Calculated properties

SrCu3 (R-3m, No. 166) was studied in DFT-r2SCAN, where its bulk modulus B equals 62 GPa. W2RhPt3 (C2, No. 5) was studied in DFT-r2SCAN, where its net magnetic moment μ equals 0.00 μB per atom.